Calculated properties

| Compound | Symmetry | System | Theory | Remark | Result | experiment |
|---|---|---|---|---|---|---|
| Ba6Bi3O (221) surface | No. 36 | Ba-terminated, with 2 Ba beneath | r2SCAN+rVV10 | - | WF 2.21 eV | - |
| anti-bixbyite Mg3N2 | - | - | HSE06 | - | calculated E_gap 2.78 eV | band gap 2.8 eV (anti-bixbyite) |
| La2Ag6Al9 | P6/mmm | - | r²SCAN | - | absorption cross section per unit volume of a small sphere in water from 400 to 700 nm 17 μm²/μm³; absorption cross section per unit volume of a small sphere in water from 700 to 1350 nm 4.7 μm²/μm³ | - |
| Bi6CaO20P4 | No. 2 | T/K = 300 | r²SCAN | - | lattice heat conductivity 1.1 W m⁻¹ K⁻¹; lattice thermal conductivity κ_pure of isotopically pure material 1.1 W m⁻¹ K⁻¹; polycrystalline lattice thermal conductivity (100 nm grain size) 1.0 W m⁻¹ K⁻¹; lattice contribution to the thermal diffusivity 0.52 mm²/s; CV per unit volume 2.22 MJ/(m³ K); heat-capacity-weighted phonon–phonon linewidth in per cent of frequency 4.6 | - |
| Cl6Ga2Np | No. 136 | - | r2SCAN+U | - | cell volume per atom 32.5 Å^3/atom | - |
| La2Si3Zn6 | No. 189 | - | r²SCAN | - | elastic shear modulus 62.3 GPa; Young's modulus of elasticity 151 GPa; ν 0.21; density 6.14 g/cc; B 86.5 GPa; universal anisotropy factor AU 0.02 | - |
| CuO8S2 | No. 12 | - | r2SCAN+rVV10 | - | Néel temperature 6.0 K; TMF 13 K; Curie–Weiss temperature 9.9 K; bandwidth of spin-wave excitations 12 meV; spin-wave velocity along the fastest direction 1.5 km/s; smallest spin wave velocity 0.52 km/s | - |
| TlRaIO6 | P312 | at 300 K | r²SCAN | - | median mean free path of heat-carrying phonons 18 nm; median phonon group velocity (heat-carrying modes) 1.9 km/s; median lifetime of heat-carrying phonons 9.3 ps | - |
| Br6CuRhTl | No. 5 | - | r2SCAN+rVV10 | - | electron effective mass 8.80 m0 | - |
| Cr2K2MnS6 | No. 12 | - | r²SCAN | - | valence-band effective DOS at room temperature 4.3e+20 cm⁻³; splitting between the top valence band and the next same-spin band 0.00 eV; depth of the opposite-spin valence-band top below the VBM 0.11 eV | - |
| O7Rh2Zr2 | No. 227 | - | r²SCAN | - | Vzz at the Rh nucleus -6.39 ×10²¹ V/m²; Rh-site field-gradient asymmetry parameter 0.00; Vzz at the Zr nucleus 0.57 ×10²¹ V/m²; Zr-site field-gradient asymmetry parameter 0.00; magnitude of the Zr quadrupole coupling constant 2.42 MHz; highest Zr NQR frequency 0.725 MHz | - |
| TmAgSn | P63mc | - | r2SCAN with spin–orbit coupling | The undoped crystal's own electrons and holes change the coefficient by 10 μV/K or more up to 10²⁰ per cm³ at 300 K, up to 10²¹ at 600 K and up to 10²¹ at 900 K, and the second set's often at heavier doping and lower temperature too. Those values, of which some even have their sign reversed, hang on the overlap, and on giving electrons and holes the same relaxation time. r2SCAN can close a real gap. In the DFT code and without spin-orbit coupling, HSE06 gives these bands no gap | undoped Seebeck coefficient at room temperature in the density-of-states scattering model 3 μV K⁻¹; undoped Seebeck coefficient at 600 K in the density-of-states scattering model 5 μV K⁻¹; undoped Seebeck coefficient at 900 K in the density-of-states scattering model 6 μV K⁻¹ | - |
| AgBiCdSnSr2 | No. 156 | - | r²SCAN | - | cell volume per atom 29.8 Å^3/atom | - |
| Al2BiLaO6 | No. 146 | - | LDA | - | frequency of the lowest Γ-point optical mode (negative values denote imaginary frequencies) 85.46 cm-1 | - |
| BaIr2Zn | No. 160 | - | r²SCAN | - | average interband contribution to Im(ε) in the 800–2500 nm range 15 | - |
| delta-Sb2Te | - | shear strain of +3% between the [11-20] and [1-100] directions | rVV10 | - | density of states within about 0.2 eV of the Fermi energy 0.073 states/eV per atom; energy relative to the unstrained structure 2.503 meV atom⁻¹; τ 0.751 GPa | - |
| As4Cs2Mg3Si | No. 21 | - | r2SCAN+rVV10 | - | Vzz at the Cs nucleus -5.33 ×10²¹ V/m²; Cs-site field-gradient asymmetry parameter 0.56; magnitude of the Cs quadrupole coupling constant 0.442 MHz; highest Cs NQR frequency 0.092 MHz; Vzz at the Si nucleus 0.128 ×10²¹ V/m²; Si-site field-gradient asymmetry parameter 0.08 | - |
| Ca2GeSr | No. 63 | - | r²SCAN | - | Ge-site field-gradient asymmetry parameter 0.99 | - |
| Ca2FN | No. 227 | C_N center | r2SCAN with HSE06 band edges | further charges may be stable | unpaired-spin count for q = +1 2; unpaired-spin count for q = 0 1; unpaired-spin count for q = -1 0.00 | - |
| BaPd3Pt2 | No. 191 | - | r²SCAN | - | worst-axis ρ0λ 19.5 ×10⁻¹⁶ Ω m² | - |
| Sr3SiSe | Imma | - | TM | - | electron effective mass 0.19 m0 | - |
| CdPdF6 | R-3 | O on F's site, in the growth that favours it most | r2SCAN with HSE06 band edges | - | defect formation energy at the valence band maximum (q = +1) 1.10 eV; defect formation energy at the valence band maximum (q = 0) 2.30 eV; defect formation energy at the valence band maximum (q = -1) 5.62 eV | - |
| La2PdAl7 | I41md | - | r²SCAN | - | g(EF) 0.22 per eV per atom | - |
| NbCoPt2 | P4/mmm | - | r²SCAN | - | net spin moment 0.00 μB per atom | - |
| CuF8Ni2Sr | No. 65 | - | MACE-MPA-0 (machine-learned potential) | - | frequency of the lowest Γ-point optical mode (negative values denote imaginary frequencies) 56.06 cm-1 | - |
| BaHf15O31 | No. 1 | - | r²SCAN | - | cell volume per atom 12.0 Å^3/atom | - |
| Bi3Cl4EuO4 | No. 25 | - | r2SCAN+rVV10 | - | electron effective mass along [100] 4.3 m0; effective mass of electrons along the crystallographic c axis 25 m0; conduction-band effective mass along b 37 m0 | - |
| Co2GaZr2 | No. 71 | - | r²SCAN | - | E_form -0.39 eV atom⁻¹ | - |
| SrNi2Si | R-3m | - | PBEsol | - | frequency of the lowest Γ-point optical mode (negative values denote imaginary frequencies) 80.11 cm-1; phonon-limited basal-plane resistivity at room temperature 7.618 uOhm cm; c-axis electron-phonon resistivity at room temperature 93.38 uOhm cm; λe-ph 0.319; electron mean free path λ (300 K) 9.580 nm | - |
| C2HfZr2 | No. 15 | - | r2SCAN, quasi-harmonic to first order | - | average linear CTE at room temperature (r2SCAN) 5.5 ×10⁻⁶ K⁻¹; average linear thermal expansion coefficient from 300 to 1000 K calculated with r2SCAN 6.45 ×10⁻⁶ K⁻¹; r2SCAN-calculated mean Grüneisen constant at room temperature 1.26; (∂P/∂T)_V at room temperature (r2SCAN) 2.74 MPa/K | - |
| Co7Ge3Mn2 | No. 139 | - | r²SCAN | - | net spin moment 1.30 μB per atom | - |
| Sr(NO3)2 | Pa-3 | interstitial Li, in equilibrium with the phases into which the crystal would decompose | r2SCAN with HSE06 band edges | further charges may be stable | defect formation energy with EF halfway between the VBM and CBM 0.64 eV | - |